Simulation summary

optPBE-vdW predicts that the (10-11) surface of Co3Rh2 [No. 166] (11.2 Å film) has a net moment of 1.3 μB/atom.